Calculated properties

monoclinic tantalum diantimonide (C2/m)
functional: r²SCAN+rVV10
conventional cell volume: 269.6 Å³
number of formula units Z: 4
volume per atom: 22.47 Å³

monoclinic Au7Cu2 (C2/m)
functional: hybrid DFT (HSE06)
unit-cell volume: 295.9 Å³
number of formula units Z: 2

orthorhombic Zn2GeO3 (Pma2)
functional: DFT (r2SCAN)
conventional cell volume (Z = 4): 330.2 Å³
volume per atom: 13.76 Å³

tetragonal SrPd2As2 (P4/nmm)
functional: DFT (r2SCAN)
unit cell volume: 199.9 Å³
number of atoms in the cell: 10
volume per atom: 19.99 Å³

MgHfF6 (P312)
functional: PBE0
unit cell volume (Z = 1): 108.2 Å³

NbMo3 (Pm-3m)
functional: TPSS
cell volume V: 66.16 Å³
number of formula units Z: 1

hexagonal Mo2N3 (P6_3/mcm)
functional: DFT (r2SCAN)
unit cell volume: 398.8 Å³
number of formula units Z: 8

ZrTi3Si4 (Pm)
functional: HSEsol
unit cell volume: 120.4 Å³
number of atoms in the cell: 8

Ti2WS8 (P21/m)
functional: r²SCAN+rVV10
unit-cell volume (Z = 4): 828.5 Å³

AgGaTe2 (I-42d)
functional: r²SCAN+rVV10
volume of the unit cell: 482.4 Å³
number of atoms in the cell: 16
volume per atom: 30.15 Å³

ZrCuGe2 (P4/nmm)
functional: DFT (r2SCAN)
unit cell volume (8 atoms): 132.0 Å³

LaAl2Ge2 (P-3m1)
functional: DFT (PBE)
conventional cell volume (5 atoms): 114.4 Å³
volume per atom: 22.89 Å³

trigonal NbMoN2 (P-31m)
functional: hybrid DFT (HSE06)
unit-cell volume: 122.1 Å³
number of formula units Z: 3

α-molybdenum monoboride
functional: PET-OMAD-S (machine-learned potential)
unit-cell volume: 162.6 Å³
number of formula units Z: 8
volume per atom: 10.17 Å³

hexagonal La2NiCuSn2 (P-6m2)
functional: DFT (r2SCAN)
volume of the conventional unit cell: 149.6 Å³
number of atoms in the cell: 6
volume per atom: 24.93 Å³

HfTi2SiO8 (Pmmn)
functional: DFT (PBEsol)
volume of the unit cell: 247.0 Å³
number of formula units Z: 2

rocksalt tin(II) sulfide (Fm-3m)
functional: MS0
remark: doubtful: the cell's symmetry or starting geometry may have kept it from a lower structure
unit cell volume: 196.0 Å³
number of atoms in the cell: 8

rhombohedral Co2FeNiS6 (R3)
functional: DFT (PBEsol)
unit cell volume (hexagonal axes, Z = 3): 406.8 Å³

HfZr5N3 (C2/m)
functional: DFT (r2SCAN)
volume of the conventional unit cell: 585.4 Å³
number of atoms in the cell: 36

hexagonal tantalum ditelluride (P6_3/mmc)
functional: PBE+D3(BJ)
volume of the unit cell: 153.5 Å³
number of atoms in the cell: 6
volume per atom: 25.58 Å³

CaNi2InZn2 (P-3m1)
functional: DFT (r2SCAN)
volume of the conventional unit cell: 104.6 Å³
number of formula units Z: 1
volume per atom: 17.44 Å³

triclinic Hf13S24 (P-1)
functional: DFT (r2SCAN)
cell volume (37 atoms): 824.4 Å³

WC-type MoN (P-6m2)
functional: DFT (PBEsol)
unit-cell volume (2 atoms): 19.83 Å³

MoP2O7 (C2)
functional: r²SCAN+U
volume of the conventional unit cell: 241.6 Å³
number of atoms in the cell: 20

L12 lanthanum tristannide (Pm-3m)
functional: DFT (r2SCAN)
volume of the unit cell (Z = 1): 110.3 Å³

SnSi7 (P-43m)
functional: GFN1-xTB (tight binding)
cell volume: 183.7 Å³
number of atoms in the cell: 8
volume per atom: 22.96 Å³

tetragonal BeZnSi2Bi4 (I-4)
functional: N12
unit cell volume (16 atoms): 459.5 Å³

tetragonal BaCaTi2O6 (P4/mmm)
functional: DFT (LDA)
unit cell volume: 116.7 Å³
number of formula units Z: 1

rhombohedral La2YScO6 (R3)
functional: hybrid DFT (HSE06)
volume of the unit cell (hexagonal axes, 30 atoms): 453.3 Å³

trigonal MgMn7S4Se4 (P3m1)
functional: DFT (r2SCAN)
remark: not the ground state
conventional cell volume: 386.8 Å³
number of atoms in the cell: 16

rutile-type chromium dioxide
functional: DFT (r2SCAN)
remark: not the ground state
cell volume V (Z = 2): 56.90 Å³
volume per atom: 9.483 Å³

triclinic C12H12Cu3N8 (P-1)
functional: r²SCAN+rVV10
unit cell volume: 338.4 Å³
number of atoms in the cell: 35
volume per atom: 9.670 Å³